First-principles data

Compound  Symmetry  Method  N(EF) [per eV per atom]
copper ditelluride  Pnnm  r²SCAN+rVV10  0.50